{"compound": "cubic Ca₃GeO₅", "space_group": "P-43m, No. 215", "method": "MACE-MPA-0 (machine-learned potential)", "average volume per atom [Å3/atom]": 15}